MgAgCl₃ (No. 148), +4.5% biaxial strain in the (0001) plane | PBEsol+D3(BJ) | half-trace of the in-plane stress tensor (compression negative): 3.400 GPa